Computed values

With r2SCAN, we obtain for CrMnRu4Ga2 (P4/mmm) a formation energy from the elements of -0.3 eV per atom.